crystal; symmetry; case; functional; result
Au2InGaSe4; I-4; -; r²SCAN+rVV10; N(EF) including spin-orbit coupling 0.007 per eV per atom
Pb₂HgS₃ (lead mercury sulfide); C2/m, no. 12; (010)-oriented surface, 14.8 Å thick film; hybrid DFT (HSE06); theoretical minimum direct band gap 1.678 eV
Hg₇InS₆Cl₅; P1̄, no. 2; -; optB88-vdW; "lattice constant a 7.523 Å; length of lattice vector b 10.530 Å; c-axis length 13.915 Å; unit cell angle ∠(b, c) 109.09 °; lattice parameter β 105.38 °; angle between the a and b axes 93.31 °"
SbTeSe₃; P2₁/m, no. 11; -; DFT (LDA); theoretical band gap Eg 0.00 eV